Calculated properties

V (space group Im-3m) was studied in EV93, where its DOS within ~0.2 eV of EF equals 1.762 states/eV per atom and its mean carrier speed at the Fermi energy equals 3.942 10⁵ m/s.
the Fe-Ni-Pt compound Fe₂NiPt (space group P4/mmm) was studied in r2SCAN meta-GGA, where its DOS within ~0.2 eV of EF equals 0.610 states/eV per atom, its mean carrier speed at the Fermi energy equals 4.908 10⁵ m/s, its electron spin polarization in an energy window around EF equals -55.74 %, its Voigt–Reuss–Hill shear modulus equals 81.81 GPa, its VRH Young's modulus equals 215.7 GPa and its elastic constant C11 equals 246.0 GPa.
the Au-Ag-Zn compound Au₅AgZn (space group P4/mmm) was studied in HISS+SOC, where its DOS within ~0.2 eV of EF equals 0.200 states/eV per atom.
Within HSE06 hybrid DFT, the Mg-Mn-Au compound MgMnAu₂ (space group Fm3̄m) is found to have a DOS within ~0.2 eV of EF of 0.280 states/eV per atom, an electron spin polarization in an energy window around EF of -22.04 % and a maximum local spin moment of 4.342 μ_B.
the copper germanide Cu₇Ge (space group Fm3̄m) was studied in PBEsol+SOC (remark: doubtful), where its DOS within ~0.2 eV of EF equals 0.286 states/eV per atom.
the Zr-Nb-Sn compound ZrNbSn (space group I4/mmm) (+3% biaxial strain parallel to (110), zero out-of-plane strain) was studied in r2SCAN+D3(BJ)-ATM, where its DOS within ~0.2 eV of EF equals 0.553 states/eV per atom, its strain energy equals 38.42 meV/atom and its mean in-plane stress (negative in compression) equals 9.049 GPa.
the Ti-Nb-Mo compound TiNbMo₆ (space group P4/mmm) was studied in LDA (VWN), where its DOS within ~0.2 eV of EF equals 0.619 states/eV per atom.
the niobium titanium molybdenum sulfide NbTiMoS₆ (space group P3m1) was studied in HSE06+D3(BJ), where its DOS within ~0.2 eV of EF equals 0.256 states/eV per atom.